Within vdW-DF2, a sheet of YHSe2 (P21/m) (2 layers) is found to have a cleaving energy of 0.25 J/m2.